First-principles data

At the r2SCAN level, C14 ZrOs$_{2}$ shows a unit cell volume of 200.8 Å³, a number of atoms in the cell of 12 and a volume per atom of 16.73 Å³.
According to LDA, Ga$_{3}$Al$_{2}$BN$_{6}$ (Cm) has a volume of the conventional unit cell (24 atoms) of 237.3 Å³ and a volume per atom of 9.888 Å³.
According to r²SCAN+U, Ba$_{3}$CeNi$_{2}$O$_{8}$ (P$\bar{3}$m1) has a cell volume V (Z = 1) of 231.6 Å³ and a volume per atom of 16.54 Å³.
According to EAM (force field), TiMo (Fd$\bar{3}$m) has a unit cell volume (16 atoms) of 266.6 Å³.
According to r2SCAN, BaSr2CaTe4 (P2/m) has a volume of the unit cell of 304.5 Å³ and a number of formula units Z of 1.
According to PBEsol, MgIn$_{4}$P$_{4}$O (P$\bar{4}$3m) has a cell volume (Z = 1) of 202.9 Å³ and a volume per atom of 20.29 Å³.
At the r2SCAN level, SnO$_{2}$ (P6$_{2}$22) shows a unit cell volume of 204.5 Å³ and a number of atoms in the cell of 9.
According to Stillinger-Weber (force field), HgZn5Se6 (Pm) has a cell volume V (12 atoms) of 283.1 Å³.
At the PET-OMat-S (machine-learned potential) level, ZrTiNbSb (I4/mmm) shows a volume of the conventional unit cell (Z = 4) of 317.5 Å³.
At the LDA level, Cd$_{2}$SeTe (R3m) shows a unit cell volume (hexagonal axes, 12 atoms) of 361.9 Å³.
According to r2SCAN, TiH (C2/m) has a unit cell volume of 79.44 Å³, a number of atoms in the cell of 8 and a volume per atom of 9.930 Å³.
At the PBEsol level, Ni$_{2}$Ge$_{3}$ (C2/c) shows a unit-cell volume of 300.6 Å³, a number of formula units Z of 4 and a volume per atom of 15.03 Å³.